Simulation summary

TiSi3O8 [Cmmm] / PBEsol / softest optical mode frequency at q = 0 (negative if unstable): 141.8 cm-1 / average linear CTE at 300 K: 4.504 ×10⁻⁶ K⁻¹ / macroscopic Grüneisen parameter at 300 K: 1.190 / Cp at 300 K: 187.2 J/(mol K) / S_298.15: 125.2 J/(mol K)
AmNa5O4 [Immm] / r2SCAN / energy above the convex hull: 42 meV/atom / cohesive energy Ec: 3.72 eV per atom / electronic DOS g(EF): 0.03 per eV per atom / γ_band: 0.7 mJ/(mol K²) / theoretical density: 4.71 g cm⁻³ / energy of formation including the spin-orbit interaction: -1.831 eV per atom
CaRhSiN [P4/nmm] / PBEsol+DMFT / coefficient of the T-linear term in the electronic heat capacity: 0.832 mJ/(mol K²)
Sr2Zn5Al [Cmcm] / r2SCAN / energy above the convex hull: 62 meV/atom / cohesive energy Ec: 2.03 eV per atom / electronic DOS g(EF): 0.56 per eV per atom / γ_band: 10.48 mJ/(mol K²) / theoretical density: 5.01 g cm⁻³
Pt2Ru (0 0 1) [I4/mmm], 5.8 Å film / PBEsol+DMFT / coefficient of the T-linear term in the electronic heat capacity: 11.025 mJ/(mol K²)
Al5Ni4Co [P3m1], at 8 GPa / PBEsol+DMFT / coefficient of the T-linear term in the electronic heat capacity: 20.77 mJ/(mol K²)
Al2Mn4ScLaMg2 [C222] / PBEsol+DMFT / coefficient of the T-linear term in the electronic heat capacity: 87.43 mJ/(mol K²)
HfSnSi2O8 [Cmmm] / PBEsol / softest optical mode frequency at q = 0 (negative if unstable): 89.25 cm-1 / ⟨ε∞⟩: 4.201 / average linear CTE at 300 K: 4.248 ×10⁻⁶ K⁻¹ / macroscopic Grüneisen parameter at 300 K: 1.101 / Cp at 300 K: 208.3 J/(mol K) / S_298.15: 175.0 J/(mol K)
mawbyite (PbFe2As2O10H2) / r²SCAN+U / phonon entropy at 50 K: 31 J/(mol K) / phonon entropy at 100 K: 94 J/(mol K) / phonon entropy at 200 K: 218 J/(mol K) / phonon entropy at 298 K: 323 J/(mol K) / phonon entropy at 600 K: 556 J/(mol K) / phonon entropy at 1000 K: 751 J/(mol K)
Zn3Ir2Y [P6/mmm] / r2SCAN / energy above the convex hull: 0.0 meV/atom / cohesive energy Ec: 4.37 eV per atom / electronic DOS g(EF): 0.32 per eV per atom / γ_band: 4.56 mJ/(mol K²) / theoretical density: 10.98 g cm⁻³ / energy of formation including the spin-orbit interaction: -0.561 eV per atom
Am2FrF8 [C2/m] / r2SCAN / energy above the convex hull: 0.0 meV/atom / electronic DOS g(EF): 0.90 per eV per atom / γ_band: 23.3 mJ/(mol K²) / theoretical density: 7.82 g cm⁻³ / energy of formation including the spin-orbit interaction: -3.727 eV per atom
Y4N3 [R-3m] / r²SCAN+rVV10, harmonic, at constant volume / Cv (r2SCAN, harmonic, T = 298 K): 148.4 J/(mol K)